## HfCe<sub>3</sub>K<sub>4</sub>Se<sub>8</sub> (space group R-3m)
r2SCAN+rVV10 results
computed E<sub>g</sub> (with SOC): 0.00 eV

## Pt<sub>11</sub>Zr<sub>9</sub> (space group I4/m)
DFT-r2SCAN results
computed E<sub>g</sub> (with SOC): 0.00 eV

## TaVCr4 (space group F-43m)
DFT-r2SCAN results
computed E<sub>g</sub> (with SOC): 0.00 eV

## Nb<sub>2</sub>TiRa<sub>3</sub>O<sub>9</sub> (space group C2/m)
r2SCAN+U results
computed E<sub>g</sub> (with SOC): 0.00 eV

## CrYSb<sub>3</sub> (space group Pbcm)
DFT-r2SCAN results
computed E<sub>g</sub> (with SOC): 0.00 eV

## Ca<sub>1.125</sub>Sr<sub>1.875</sub>SiO (space group Pnma), substitutionally disordered alloy
DFT-HSE06 results
computed E<sub>g</sub> (with SOC): 0.62 eV
computed band-gap bowing: 0.14 eV

## IrMnCaP<sub>2</sub> (space group I-4m2)
DFT-r2SCAN results
computed E<sub>g</sub> (with SOC): 0.00 eV

## HgCrAsO6 (space group P312)
r2SCAN+U results
computed E<sub>g</sub> (with SOC): 0.00 eV

## Sn<sub>2</sub>Pt<sub>3</sub>Ni<sub>3</sub> (space group Pmmm)
DFT-r2SCAN results
computed E<sub>g</sub> (with SOC): 0.00 eV

## In<sub>6</sub>HfSc (space group P4/mmm)
DFT-r2SCAN results
computed E<sub>g</sub> (with SOC): 0.00 eV

## AgHf<sub>2</sub> (space group I4/mmm)
DFT-r2SCAN results
computed E<sub>g</sub> (with SOC): 0.00 eV

## ZrS<sub>1.519</sub>Te<sub>0.481</sub> (space group P-3m1), substitutionally disordered alloy
DFT-HSE06 results
computed E<sub>g</sub> (with SOC): 0.80 eV
computed minimum direct band gap over the sampled k-points: 1.63 eV